r²SCAN+rVV10, quasi-harmonic to first order, at constant pressure, with the electrons' part, if any predicts that rhombohedral GeSe has a heat capacity at constant pressure at 300 K by r2SCAN of 48.8 J/(mol K). Experimentally, GeSe (Pnma) has a heat capacity of 49.9 J/(mol K) (298 K).
r²SCAN, quasi-harmonic to first order, at constant pressure, with the electrons' part, if any predicts that calcite-type GaBO3 in No. 167 has a heat capacity at constant pressure at 300 K by r2SCAN of 76.0 J/(mol K).
r²SCAN, quasi-harmonic to first order, at constant pressure, with the electrons' part, if any gives MgO in No. 216 a heat capacity at constant pressure at 300 K by r2SCAN of 36.4 J/(mol K). When MgO (Fm-3m) is measured, the heat capacity is 37.11 J/(mol K) (298 K).
r²SCAN, quasi-harmonic to first order, at constant pressure, with the electrons' part, if any gives 3C-SiC in No. 216 a heat capacity at constant pressure at 300 K by r2SCAN of 26.8 J/(mol K). Measurements on SiC (F-43m) find a heat capacity of 27 J/(mol K) (3C, 298 K).
r²SCAN, quasi-harmonic to first order, at constant pressure, with the electrons' part, if any gives Co2CaSi2 in No. 139 a heat capacity at constant pressure at 300 K by r2SCAN of 110.5 J/(mol K).
r²SCAN+rVV10, quasi-harmonic to first order, at constant pressure, with the electrons' part, if any gives Li4ZnP2 in R3m a heat capacity at constant pressure at 300 K by r2SCAN of 153.3 J/(mol K).
r²SCAN, quasi-harmonic to first order, at constant pressure, with the electrons' part, if any predicts that cubic BaF2 in Fm-3m has a heat capacity at constant pressure at 300 K by r2SCAN of 71.7 J/(mol K). Measurements on it find a heat capacity of 71.1 J/(mol K) (300.7 K).
r²SCAN, quasi-harmonic to first order, at constant pressure, with the electrons' part, if any predicts that SrSiO3 in No. 221 has a heat capacity at constant pressure at 300 K by r2SCAN of 93.5 J/(mol K). When SrSiO3 (C2/c) is measured, the heat capacity is 88.5 J/(mol K) (298 K).
r²SCAN, quasi-harmonic to first order, at constant pressure, with the electrons' part, if any gives Sc3S4 in No. 139 a heat capacity at constant pressure at 300 K by r2SCAN of 160.3 J/(mol K).
r²SCAN, quasi-harmonic to first order, at constant pressure, with the electrons' part, if any predicts that IrLaP in No. 109 has a heat capacity at constant pressure at 300 K by r2SCAN of 72.9 J/(mol K).
r²SCAN, quasi-harmonic to first order, at constant pressure, with the electrons' part, if any predicts that Co3Fe in No. 221 has a heat capacity at constant pressure at 300 K by r2SCAN of 95.2 J/(mol K).
r²SCAN+rVV10, quasi-harmonic to first order, at constant pressure, with the electrons' part, if any predicts that InCdAsS in No. 160 has a heat capacity at constant pressure at 300 K by r2SCAN of 94.0 J/(mol K).
r²SCAN, quasi-harmonic to first order, at constant pressure, with the electrons' part, if any gives BaYbF4 in I41/amd a heat capacity at constant pressure at 300 K by r2SCAN of 144.0 J/(mol K).
r²SCAN, quasi-harmonic to first order, at constant pressure, with the electrons' part, if any gives FePO4 in No. 63 a heat capacity at constant pressure at 300 K by r2SCAN of 99.6 J/(mol K).
r²SCAN, quasi-harmonic to first order, at constant pressure, with the electrons' part, if any gives rutile GeO2 in P42/mnm a heat capacity at constant pressure at 300 K by r2SCAN of 51.3 J/(mol K). As measured, it has a heat capacity of 50.166 J/(mol K) (crII, 298.15 K).
r²SCAN, quasi-harmonic to first order, at constant pressure, with the electrons' part, if any predicts that Fe2P-type Pd2Si has a heat capacity at constant pressure at 300 K by r2SCAN of 72.3 J/(mol K).
r²SCAN, quasi-harmonic to first order, at constant pressure, with the electrons' part, if any predicts that AlAsO4 in No. 65 has a heat capacity at constant pressure at 300 K by r2SCAN of 97.8 J/(mol K).
r²SCAN, quasi-harmonic to first order, at constant pressure, with the electrons' part, if any predicts that EuBaF4 in No. 11 has a heat capacity at constant pressure at 300 K by r2SCAN of 144.6 J/(mol K).
r²SCAN, quasi-harmonic to first order, at constant pressure, with the electrons' part, if any gives InScF6 in No. 148 a heat capacity at constant pressure at 300 K by r2SCAN of 171.2 J/(mol K).
r²SCAN, quasi-harmonic to first order, at constant pressure, with the electrons' part, if any gives MnFeNi2B4 in Pmm2 a heat capacity at constant pressure at 300 K by r2SCAN of 150.4 J/(mol K).
r²SCAN+rVV10, quasi-harmonic to first order, at constant pressure, with the electrons' part, if any predicts that KSn4Se8 in R-3m has a heat capacity at constant pressure at 300 K by r2SCAN of 318 J/(mol K).
r²SCAN, quasi-harmonic to first order, at constant pressure, with the electrons' part, if any gives MoTaN in No. 129 a heat capacity at constant pressure at 300 K by r2SCAN of 62.4 J/(mol K).
r²SCAN, quasi-harmonic to first order, at constant pressure, with the electrons' part, if any gives spinel MgY2Te4 a heat capacity at constant pressure at 300 K by r2SCAN of 170.1 J/(mol K).
r²SCAN+rVV10, quasi-harmonic to first order, at constant pressure, with the electrons' part, if any predicts that Sc3Ag2AsTe4 in No. 166 has a heat capacity at constant pressure at 300 K by r2SCAN of 244 J/(mol K).